DFT results

HSE06 + SOC gives holes in SrCuScTe2S (space group Cmcm) a highest power factor over relaxation time (with a coefficient of at least 100 microvolt per K, 300 K) of 4.1 ×10¹⁰ W/(m K² s).
r²SCAN+rVV10 predicts that BaHg₃Sb (space group I4mm, tetragonal) has a mean Bader charge (Ba) of 1.37 e, a mean Bader charge (Hg) of -0.27 e and a mean Bader charge (Sb) of -0.56 e.
r2SCAN predicts that HfCuIn₂ (space group P4/mmm, tetragonal) has an electrons per atom (filled shells, In 5p) of 2.3 and a band centre from the Fermi level (filled shells, In 5p) of -3.45 eV.
r2SCAN gives LaCu₃Al₂ (space group Cmcm, orthorhombic) an interband ε2 (0.5 eV) of 61, an interband ε2 (0.75 eV) of 41, an interband ε2 (1 eV) of 43, an interband ε2 (1.25 eV) of 29, an interband ε2 (1.5 eV) of 24 and an interband ε2 (2 eV) of 20.